1. Co2MoTi2Ta (Fmm2): DFT (r2SCAN) phonon-limited resistivity at 300 K 107 μΩ cm